Calculated properties

We ran r2SCAN, against HSE06's band edges on Be on Al's site in ScIn5GaAl5TeS17 [P1] and found that its dopant acceptor ionisation energy from the valence-band edge is 0.67 eV and its deepest defect level measured from the nearest band edge is 0.67 eV.